Calculated properties

At the PBEsol+D3(BJ) level, Mg₃Te₂Se (space group Immm) shows a direction-averaged hole mass mh (harmonic mean) of 0.469 m₀, a Hill-averaged shear modulus GH of 40.21 GPa, a Young's modulus E in the Hill approximation of 98.33 GPa, a νH of 0.223 and a vL (polycrystal) of 4.781 km s⁻¹.